r2SCAN+rVV10 run on Cu6NbVTe8 (P-42m) finished: elastic constant (C11) = 68.6 GPa, elastic constant (C12) = 22.3 GPa, elastic constant (C13) = 22.3 GPa, elastic constant (C33) = 68.4 GPa, elastic constant (C44) = 24.1 GPa, elastic constant (C66) = 24.2 GPa
r2SCAN run on monoclinic LaAu(CO3)2 (C2/c, no. 15) finished: elastic constant (C11) = 96.5 GPa, elastic constant (C12) = 80.8 GPa, elastic constant (C13) = 43.3 GPa, elastic constant (C22) = 76.5 GPa, elastic constant (C23) = 36.0 GPa, elastic constant (C33) = 232 GPa
r2SCAN run on Y8GeSe3S4 (R-3m) finished: elastic constant (C11) = 151 GPa, elastic constant (C12) = 44.9 GPa, elastic constant (C13) = 63.0 GPa, elastic constant (C33) = 137 GPa, elastic constant (C44) = 72.4 GPa, elastic constant (C14) = -26.5 GPa
r2SCAN run on tetragonal Y5Sc4In4 (I4/m, no. 87) (remark: elastically unstable) finished: elastic constant (C16) = 14.8 GPa
r2SCAN+U run on tetragonal AlCrSbO6 (P4_2nm, no. 102) finished: elastic constant (C11) = 319 GPa, elastic constant (C12) = 193 GPa, elastic constant (C13) = 156 GPa, elastic constant (C33) = 483 GPa, elastic constant (C44) = 86.8 GPa, elastic constant (C66) = 235 GPa
r2SCAN run on tetragonal LaMg2Sn (P4/mmm, no. 123) finished: elastic constant (C11) = 94.2 GPa, elastic constant (C12) = 48.3 GPa, elastic constant (C13) = 19.8 GPa, elastic constant (C33) = 74.8 GPa, elastic constant (C44) = 37.5 GPa, elastic constant (C66) = 53.8 GPa
r2SCAN run on tetragonal Mn5P4 (I4/m, no. 87) finished: elastic constant (C11) = 84.9 GPa, elastic constant (C12) = 19.5 GPa, elastic constant (C13) = 22.3 GPa, elastic constant (C33) = 97.3 GPa, elastic constant (C44) = 58.5 GPa, elastic constant (C66) = 60.9 GPa
r2SCAN run on orthorhombic V3ZnN (Cmcm, no. 63) finished: elastic constant (C44) = 57.9 GPa, elastic constant (C55) = 99.5 GPa, elastic constant (C66) = 139 GPa